Computed values

1. HIO3 (P212121): r2SCAN+rVV10 and r2SCAN electron Frohlich coupling 3.10, electron polaron binding 188 meV, electron polaron mass 3.7 m_e, hole Frohlich coupling 3.37, hole polaron binding 205 meV, hole polaron mass 5.0 m_e
2. Ca<sub>2</sub>ZnN<sub>2</sub> (#139): DFT (r2SCAN) electron Frohlich coupling 2.00, electron polaron binding 120 meV, hole Frohlich coupling 1.65, hole polaron binding 98 meV, hole polaron mass 1.5 m_e
3. CaSb<sub>2</sub>F<sub>12</sub> (#2): r2SCAN+rVV10 and r2SCAN electron Frohlich coupling 4.97, electron polaron binding 215 meV, electron polaron mass 3.3 m_e, mean longitudinal polar phonon 40 meV
4. Cs<sub>2</sub>Cu<sub>2</sub>TiSe<sub>4</sub> (#132): r2SCAN+rVV10 and r2SCAN electron Frohlich coupling 1.60, electron polaron binding 25 meV, electron polaron mass 1.1 m_e, hole Frohlich coupling 1.91, hole polaron binding 30 meV, hole polaron mass 1.6 m_e
5. Rb3PS4 (Pnma): r2SCAN+rVV10 and r2SCAN electron Frohlich coupling 3.63, electron polaron binding 77 meV, electron polaron mass 1.8 m_e, hole Frohlich coupling 6.15, mean longitudinal polar phonon 20 meV
6. AgAsF<sub>6</sub> (#148): DFT (r2SCAN) electron Frohlich coupling 4.28, electron polaron binding 147 meV, electron polaron mass 1.8 m_e, hole Frohlich coupling 26.4, mean longitudinal polar phonon 32 meV
7. KYO<sub>2</sub> (#166): DFT (r2SCAN) electron Frohlich coupling 2.77, electron polaron binding 183 meV, electron polaron mass 1.3 m_e, hole Frohlich coupling 4.40, hole polaron binding 295 meV, hole polaron mass 7.4 m_e
8. SnSe2 (Fd-3m): r2SCAN+rVV10 and r2SCAN electron Frohlich coupling 0.750, electron polaron binding 18 meV, electron polaron mass 0.39 m_e, hole Frohlich coupling 1.15, hole polaron binding 28 meV, hole polaron mass 0.82 m_e
9. Na<sub>2</sub>SrMg(PO<sub>4</sub>)<sub>2</sub> (#15): DFT (r2SCAN) electron Frohlich coupling 3.08, electron polaron binding 179 meV, electron polaron mass 0.90 m_e, mean longitudinal polar phonon 56 meV
10. Ba5Tm8Zn4O21 (I4/m): DFT (r2SCAN) electron Frohlich coupling 4.30, electron polaron binding 277 meV, hole Frohlich coupling 3.61, hole polaron binding 229 meV, mean longitudinal polar phonon 61 meV
11. Zn(OH)<sub>2</sub> (#19): DFT (r2SCAN) electron Frohlich coupling 2.05, electron polaron binding 124 meV, electron polaron mass 0.64 m_e, hole Frohlich coupling 5.93, mean longitudinal polar phonon 59 meV
12. Ca2ScGaS5 (Cmc21): DFT (r2SCAN) electron Frohlich coupling 1.81, electron polaron binding 68 meV, electron polaron mass 0.89 m_e, hole Frohlich coupling 2.01, hole polaron binding 77 meV, hole polaron mass 1.2 m_e